We ran rSCAN on hexagonal tungsten monophosphide (WP) (P63/mmc) (starting from the wurtzite structure) (remark: doubtful: it includes the strain energy of another functional's geometry) and found that its energy relative to the Pnma structure is 650.6 meV/atom.